beta-Au2Al was studied in r²SCAN, where its avg. Bader vol. (Au) equals 21.4 Å3 and its avg. Bader vol. (Al) equals 6.4 Å3. Within r²SCAN, germanium(oP32) is found to have an avg. Bader vol. (Ge) of 23.5 Å3. Within r²SCAN, rhombohedral Ti3Ta3Sn2 (R32) is found to have an avg. Bader vol. (Ti) of 11.8 Å3, an avg. Bader vol. (Ta) of 20.4 Å3 and an avg. Bader vol. (Sn) of 24.4 Å3. monoclinic C12H11ClO (Cc) was studied in r2SCAN+rVV10, where its avg. Bader vol. (C) equals 9.4 Å3, its avg. Bader vol. (H) equals 6.3 Å3, its avg. Bader vol. (O) equals 18.1 Å3 and its avg. Bader vol. (Cl) equals 29.3 Å3. orthorhombic Ni3PtGa2 (Cmmm) was studied in r²SCAN, where its avg. Bader vol. (Ni) equals 11.3 Å3, its avg. Bader vol. (Pt) equals 17.5 Å3 and its avg. Bader vol. (Ga) equals 11.4 Å3. Within r2SCAN+U, triclinic SrMgMn(PO4)2 (P-1) is found to have an avg. Bader vol. (Sr) of 17.2 Å3, an avg. Bader vol. (Mg) of 5.1 Å3, an avg. Bader vol. (Mn) of 9.9 Å3, an avg. Bader vol. (P) of 2.8 Å3 and an avg. Bader vol. (O) of 14.9 Å3. hexagonal Sc2Ru12Si7 (P-6) was studied in r²SCAN, where its avg. Bader vol. (Sc) equals 11.3 Å3, its avg. Bader vol. (Ru) equals 16.8 Å3 and its avg. Bader vol. (Si) equals 11.0 Å3. Within r²SCAN, orthorhombic Nb3WMn4 (Pmmm) is found to have an avg. Bader vol. (Nb) of 13.9 Å3, an avg. Bader vol. (W) of 16.6 Å3 and an avg. Bader vol. (Mn) of 13.3 Å3.